{"formula": "Ta2Mo3", "sg": "R-3m", "xc": "GGA-PBEsol", "lattice parameter a [Å]": 4.488, "c-axis length [Å]": 13.89, "ρ [g/cm³]": 13.35, "avg. NN distance rNN [Å]": 2.724}
{"formula": "cadmium metaarsenate", "sg": "P-31m", "case": "at 6 GPa", "xc": "GLLB-SC", "calculated minimum direct band gap [eV]": 4.589}
{"formula": "Na2Pd3AgIn2", "sg": "P-4m2", "xc": "r²SCAN", "ρ [g/cm³]": 8.22, "crystal binding energy relative to isolated atoms [eV per atom]": 3.08, "Fermi-level density of states [per eV per atom]": 0.38}
{"formula": "CuMnF5", "sg": "P-1", "xc": "r²SCAN", "formation energy with respect to competing phases [meV atom⁻¹]": 28}